According to SevenNet-l3i5+D3(BJ) (machine-learned potential), a 2D slab of In2SeS in No. 8 (1 layer) has an energy of cleavage of 0.27 J m-2.
According to r2SCAN+rVV10, a sheet of Tl2O in R-3m (2 layers) has an energy of cleavage of 0.39 J m-2.
According to PBE+D3(BJ), a 2D slab of Ga2TeSe in No. 160 (4 layers) has an energy of cleavage of 0.34 J m-2.
At the rev-vdW-DF2 level, a 2D slab of CdI2-type PtO2 (3 layers) shows an energy of cleavage of 0.39 J m-2.
At the PBE+D3(BJ) level, a 2D slab of TaS2 in No. 166 (3 layers) shows an energy of cleavage of 0.59 J m-2.
At the PBE+D3(BJ) level, a 2D slab of ZrSnS2Se2 in No. 6 (2 layers) shows an energy of cleavage of 0.37 J m-2.
At the PBE+D3(BJ) level, a sheet of LuNbS6 in Pm (2 layers) shows an energy of cleavage of 0.50 J m-2.
According to LDA, a 2D slab of alpha-SnSe (4 layers) has an energy of cleavage of 0.39 J m-2.